## V4N5 in P63/mmc
PBEsol results
remark: the magnetic order is undecided
total spin moment: 0.44 μB per formula unit